DFT results

- In2Al3N4As (R3m): PBEsol computed E_g 0.00 eV